Computed values

Rh3Sb (I4/mmm) by r2SCAN → net μ_spin (SOC) 1.54 μB per formula unit
trigonal Hf2InBa3O9 (P-3m1, no. 164) by r2SCAN → net μ_spin (SOC) 0.99 μB per formula unit
monoclinic U3Rb2Se8 (C2/m, no. 12) by r2SCAN+rVV10 → net μ_spin (SOC) 1.87 μB per formula unit
orthorhombic Sc3CBi (Cmmm, no. 65) by r2SCAN → net μ_spin (SOC) 0.27 μB per formula unit
orthorhombic AuY5Sb2 (Pnma, no. 62) by r2SCAN+rVV10 → net μ_spin (SOC) 1.03 μB per formula unit
orthorhombic SnPt4La6 (Cmcm, no. 63) by r2SCAN → net μ_spin (SOC) 0.46 μB per formula unit
triclinic AuNa6F12 (P-1, no. 2) by r2SCAN → net μ_spin (SOC) 1.00 μB per formula unit
tetragonal Ga4Ru5Ta (P4/mmm, no. 123) by r2SCAN → net μ_spin (SOC) 0.35 μB per formula unit